Computed values

| Compound | Symmetry | Functional | Result |
|---|---|---|---|
| SrBe₂PAs | I4mm, No. 107 | DFT-PBEsol | S(298.15 K) 129.60 J/(mol K) |
| KFe(HPO₃)₂ | P6₃mc, No. 186 | r2SCAN+U | heat capacity at 50 K and constant volume 38 J/(mol K); heat capacity at 100 K and constant volume 89 J/(mol K); heat capacity at 200 K and constant volume 148 J/(mol K); heat capacity at 298 K and constant volume 182 J/(mol K); heat capacity at 600 K and constant volume 242 J/(mol K); heat capacity at 1000 K and constant volume 271 J/(mol K) |
| Ti₂V₃Fe | R3̄m, No. 166 | DFT-r2SCAN | E_above_hull 10 meV/atom; cohesive energy (E_coh) 4.75 eV/atom; electronic density of states at the Fermi level N(E_F) 0.68 per eV per atom; band-structure Sommerfeld coefficient γ_band 9.66 mJ/(mol K²); theoretical density 6.00 g/cm3 |
| SrAgGa | Pnma | DFT-r2SCAN | E_above_hull 69 meV/atom; cohesive energy (E_coh) 2.88 eV/atom; electronic density of states at the Fermi level N(E_F) 0.49 per eV per atom; band-structure Sommerfeld coefficient γ_band 3.51 mJ/(mol K²); theoretical density 6.01 g/cm3 |